First-principles data

cubic FePV (F-43m) | r2SCAN, of the electrons alone | real part of the refractive index: 4.888 | n_max − n_min: 0.000
rhombohedral B2O4Pb (R-3) | r2SCAN, of the electrons alone, at long wavelengths | real part of the refractive index: 1.843 | n_max − n_min: 0.123
Ra2PbF6 (Fmm2) | r2SCAN, of the electrons alone, at long wavelengths | real part of the refractive index: 1.586 | n_max − n_min: 0.011
trigonal Cs2F6Hf (P-3m1) | r2SCAN, of the electrons alone, at long wavelengths | real part of the refractive index: 1.494 | n_max − n_min: 0.023
orthorhombic F6Mg2NaRb (Pmm2) | r2SCAN, of the electrons alone, at long wavelengths | real part of the refractive index: 1.418 | n_max − n_min: 0.005
trigonal Cu2P2Th (P-3m1) | r2SCAN, of the electrons alone | real part of the refractive index: 4.568 | n_max − n_min: 0.311
orthorhombic S2SeSn3 (Pnma) | r2SCAN, of the electrons alone, at long wavelengths | real part of the refractive index: 3.443 | n_max − n_min: 0.202
CaMgZr2N4 (R3m) | r2SCAN, of the electrons alone, at long wavelengths | real part of the refractive index: 2.748 | n_max − n_min: 0.400